First-principles data

[r²SCAN] ordered GaP0.5As0.25Sb0.25 in P-4m2: lowest zone-centre optic mode frequency (negative when imaginary) = 53.33 cm^-1, average linear thermal expansion coefficient at room temperature = 6.094 ppm/°C, Grüneisen parameter at room temperature = 0.811, C_P(T = 300 K) = 45.64 J/(mol K), S at 298.15 K = 60.62 J/(mol K)
[PET-OMAD-S (machine-learned potential)] VWNbRu in F-43m: lowest zone-centre optic mode frequency (negative when imaginary) = 166.4 cm^-1, average linear thermal expansion coefficient at room temperature = 6.514 ppm/°C, Grüneisen parameter at room temperature = 1.778, C_P(T = 300 K) = 94.04 J/(mol K), S at 298.15 K = 120.28 J/(mol K)
[r²SCAN] SrAl2Te4 in I422: lowest zone-centre optic mode frequency (negative when imaginary) = 40.55 cm^-1, average linear thermal expansion coefficient at room temperature = 16.41 ppm/°C, linear thermal expansivity normal to the c-axis at room temperature = 20.09 ppm/°C, linear thermal expansion coefficient parallel to the c axis at room temperature = 9.040 ppm/°C, Grüneisen parameter at room temperature = 1.103, C_P(T = 300 K) = 167.37 J/(mol K)
[GGA-PBEsol] In2Al2AsSb3 in P-4m2: lowest zone-centre optic mode frequency (negative when imaginary) = 30.13 cm^-1, average linear thermal expansion coefficient at room temperature = 4.527 ppm/°C, Grüneisen parameter at room temperature = 0.537, C_P(T = 300 K) = 188.00 J/(mol K), S at 298.15 K = 302.00 J/(mol K)
[GGA-PBEsol] Ti2MoSi6 in C222: lowest zone-centre optic mode frequency (negative when imaginary) = 137.1 cm^-1, average linear thermal expansion coefficient at room temperature = 7.770 ppm/°C, Grüneisen parameter at room temperature = 1.551, C_P(T = 300 K) = 194.76 J/(mol K), S at 298.15 K = 180.54 J/(mol K)
[PET-OMAD-S (machine-learned potential)] Al2B4N5As in R3: lowest zone-centre optic mode frequency (negative when imaginary) = 217.5 cm^-1, average linear thermal expansion coefficient at room temperature = 3.344 ppm/°C, Grüneisen parameter at room temperature = 0.797, C_P(T = 300 K) = 164.0 J/(mol K), S at 298.15 K = 106.79 J/(mol K)
[PET-OMAD-S (machine-learned potential)] RbTe in Pbam: lowest zone-centre optic mode frequency (negative when imaginary) = 16.98 cm^-1, average linear thermal expansion coefficient at room temperature = 43.45 ppm/°C, Grüneisen parameter at room temperature = 1.746, C_P(T = 300 K) = 52.66 J/(mol K), S at 298.15 K = 107.76 J/(mol K)
[GGA-PBEsol] CaBe2N2 in I4/mcm: lowest zone-centre optic mode frequency (negative when imaginary) = 136.5 cm^-1, average linear thermal expansion coefficient at room temperature = 10.52 ppm/°C, linear thermal expansivity normal to the c-axis at room temperature = 1.895 ppm/°C, linear thermal expansion coefficient parallel to the c axis at room temperature = 27.78 ppm/°C, Grüneisen parameter at room temperature = 1.209, C_P(T = 300 K) = 78.25 J/(mol K)